mBEEF predicts that UFeSn (space group P-62m) (remark: doubtful: it includes the strain energy of another functional's geometry) has an enthalpy of formation of 0.09 eV/atom. LDA gives K2PbGeBr6 (space group R3) (remark: doubtful: it relaxed to a cell whose proportions differ from the given one's by over 8%) an enthalpy of formation of -1.44 eV/atom. r2SCAN+U predicts that trirutile nickel antimonate has an average vibrational frequency of the nickel atoms of 235 cm⁻¹, an average vibrational frequency of the antimony atoms of 243 cm⁻¹ and an average vibrational frequency of the oxygen atoms of 484 cm⁻¹. HSE06 predicts that Ho2Sc2BCl5 (space group C2/m) (remark: 4f levels left out) has a computed band gap of 0.00 eV. r2SCAN+rVV10 with HSE06 band edges gives P63mc MoN(11-20) on I41/amd ZrSiO4(110) (remark: this method failed a lab check: a barrier's change between two metals on one substrate) a Schottky barrier height for electrons of 1.66 eV and a Schottky barrier height for holes of 4.83 eV. r2SCAN predicts that Mn2Pd4SnSb (space group R-3m) has a d ln μ/d ln V of the magnetic moment μ of 0.31 and a bulk modulus of 132 GPa. r2SCAN gives a chemically disordered alloy of Ti0.25Fe0.75B (space group Pnma) an alloy formation energy relative to the end members of 34.0 meV atom⁻¹, an Ω (regular solution model) of 0.363 eV per shared site, a crystal density of 6.14 g/cm³ and an excess volume relative to Vegard's law of 0.4 %. r2SCAN+rVV10 with HSE06 band edges gives R-3m Bi2Te3(0001) on Pnma LaAsTe(001) a VBM of Bi2Te3 relative to LaAsTe of -0.761 eV and a CBM of Bi2Te3 relative to LaAsTe of -0.954 eV. r2SCAN gives Cs3Ca2Mo2O8(AsO4) (space group C2/c) a computed minimum vertical gap between the valence and conduction bands of 3.61 eV. r2SCAN gives Ho2SiO4Se (space group Pbcm) a 44 component of the elastic stiffness tensor in Voigt notation of 64.4 GPa, a 55 component of the elastic stiffness tensor in Voigt notation of 56.7 GPa and a 66 component of the elastic stiffness tensor in Voigt notation of 74.6 GPa. r2SCAN predicts that MgTa2N4 (space group P-3m1) has an enthalpy of formation of -1.17 eV/atom. r2SCAN+U shifted to the HSE06 gap gives AcFePoO6 (space group P-31c) a computed blueshift of the absorption onset from the bandgap of 0.33 eV, a threshold energy for direct absorption of 10 per micrometer of 3.88 eV, a direct contribution to the absorption coefficient at 589 nm of 0.00 per μm and a theoretical maximum power conversion efficiency of a 0.5 μm thick solar cell from direct absorption of 4.9 %.